When rhombohedral NbTaCr$_2$C$_4$ (R$\bar{3}$m) is calculated with DFT (PBEsol), the unit-cell volume (hexagonal axes, 24 atoms) is 234.1 Å³.

We ran r2SCAN meta-GGA on orthorhombic Ca$_3$MgSO$_3$ (Amm2) and found that its cell volume is 240.0 Å³, its number of atoms in the cell is 16 and its volume per atom is 15.00 Å³.

When hexagonal ScI$_2$ (P6$_3$mc) is calculated with r2SCAN+rVV10, the cell volume V (6 atoms) is 198.4 Å³.

When rhombohedral Sc$_3$FeSe$_6$ (R$\bar{3}$) is calculated with r2SCAN meta-GGA, the unit cell volume (hexagonal axes) is 1437 Å³ and the number of atoms in the cell is 60.

We ran PET-MAD-S 1.6+D3(BJ) (machine-learned potential) on In4TeSe2S (P3m1) and found that its volume of the conventional unit cell is 238.7 Å³, its number of formula units Z is 1 and its volume per atom is 29.84 Å³.

We ran vdW-DF3-opt1 on tetragonal NbAgGa$_2$ (P4/mmm) and found that its unit cell volume is 64.01 Å³ and its number of atoms in the cell is 4.

We ran r2SCAN meta-GGA on monoclinic CoNi$_3$Ge$_3$Sb (Pm) and found that its unit cell volume is 112.9 Å³ and its number of formula units Z is 1.

When hexagonal NbIrGa (P$\bar{6}$2m) is calculated with r2SCAN meta-GGA, the conventional cell volume (Z = 3) is 139.2 Å³ and the volume per atom is 15.47 Å³.

When tetragonal AgCu$_2$Al (I4/mmm) is calculated with EAM (force field), the conventional cell volume is 118.0 Å³, the number of formula units Z is 2 and the volume per atom is 14.75 Å³.

When monoclinic HfTiB$_2$ (P2$_1$/m) is calculated with r2SCAN meta-GGA, the unit cell volume is 94.48 Å³ and the number of formula units Z is 2.

We ran DFT (PBEsol) on rock-salt SnSe (Fm-3m) and found that its conventional cell volume is 209.3 Å³ and its number of atoms in the cell is 8.

When tetragonal TiPdAu (I4mm) is calculated with DFT (PBEsol), the unit cell volume (Z = 2) is 94.27 Å³.

We ran DFT (PBEsol) on tetragonal BaCaGe$_2$O$_6$ (P4/mmm) and found that its conventional cell volume (10 atoms) is 112.7 Å³.

When Ba2Ag5AsSe5S (Cm) is calculated with BEEF-vdW, the unit cell volume is 734.5 Å³, the number of formula units Z is 2 and the volume per atom is 26.23 Å³.

When rhombohedral VMn$_4$Co$_{10}$Ga$_5$ (R$\bar{3}$m) is calculated with r2SCAN meta-GGA, the volume of the conventional unit cell (hexagonal axes, Z = 3) is 697.8 Å³.

When monoclinic La$_6$N$_2$O$_2$SeS$_3$ (Cm) is calculated with DFT (PBEsol), the unit cell volume is 635.0 Å³ and the number of atoms in the cell is 28.